La2BiSb (R-3m) by r²SCAN+rVV10 -> total magnetic moment 0.00 μB per formula unit
SnGeO4 (P2/c) by r²SCAN -> magnetic moment per formula unit 0.00 μB
triclinic Hg2ReO4(OH) (P-1) by r²SCAN+rVV10 -> net magnetisation per formula unit 0.00 μ_B
Co3Al2Si3O12 (Ia-3d) by MS2 (remark: in its own antiferromagnetic order) -> total spin moment 0.00 μB/formula unit
trigonal EuSnN2 (P3m1) by GGA-PBEsol (remark: another spin order may be lower) -> total spin moment per formula unit 6.73 μB
Li3CuS8 (P21212) by r²SCAN -> total magnetic moment 0.00 μB per formula unit
tetragonal MgAl2SiN4 (I-42m) by rev-vdW-DF2 -> total magnetic moment per formula unit 0.00 μB
orthorhombic HgGeS (Pmn21) by r²SCAN+rVV10 -> magnetic moment 0.00 μB/formula unit